| Formula | Symmetry | Case | Functional | Remark | Result |
|---|---|---|---|---|---|
| indium tungsten oxide (In$_{6}$WO$_{12}$) | R-3, no. 148 | point defect W$_\text{In}$ | r²SCAN with HSE06 band edges | further charges may be stable | (2+/3+) level relative to the valence band maximum 2.88 eV |
| orthorhombic lanthanum yttrium oxide | - | point defect Zr$_\text{Y}$ | r²SCAN with HSE06 band edges | further charges may be stable | (0/+) level relative to the valence band maximum 5.26 eV; (0/+) level's depth below the conduction band minimum 1.05 eV; (2-/0) level relative to the valence band maximum 5.43 eV; (2-/0) level's depth below the conduction band minimum 0.88 eV; (3-/2-) level relative to the valence band maximum 5.56 eV; (3-/2-) level's depth below the conduction band minimum 0.75 eV |
| ferroelectric orthorhombic hafnium oxide | - | Sr$_\text{Hf}$-Zr$_\text{Hf}$ associate | DFT (r2SCAN) | the host may rearrange around Sr_Hf–Zr_Hf(+2); the host may rearrange around Sr_Hf–Zr_Hf(+1) | (+/2+) level relative to the valence band maximum -0.04 eV |
| AlGeO$_{3}$ | P-31m, no. 162 | point defect F$_\text{O}$ | hybrid DFT (HSE06) | further charges may be stable | (-/+) level relative to the valence band maximum 3.40 eV; (-/+) level's depth below the conduction band minimum 1.64 eV |
| InGeS$_{3}$ | P-31m, no. 162 | point defect H$_\text{i}$ | DD-RSH-CAM | - | (-/+) level relative to the valence band maximum 1.79 eV; (-/+) level's depth below the conduction band minimum 0.42 eV |
| Ge2TeSe | R3m | Te on Ge's site, site 3a at 0 0 0.17 | r²SCAN+rVV10 with HSE06 band edges | further charges may be stable | (2-/0) level relative to the valence band maximum 0.22 eV; (2-/0) level's depth below the conduction band minimum 0.23 eV |
| silver cadmium aluminum oxide (AgCd$_{2}$AlO$_{4}$) | I-42m, no. 121 | point defect Ag$_\text{Cd}$ | DD-RSH-CAM | further charges may be stable | (0/+) level relative to the valence band maximum 0.36 eV; (0/+) level's depth below the conduction band minimum 2.10 eV; (-/0) level relative to the valence band maximum 1.34 eV; (-/0) level's depth below the conduction band minimum 1.11 eV |
| Mg2Cd3Se5 | I-4m2 | In on Cd's site, site 4e at 0 0 0.2 | r²SCAN+rVV10 with HSE06 band edges | - | (0/+) level relative to the valence band maximum 2.22 eV; (0/+) level's depth below the conduction band minimum 0.03 eV |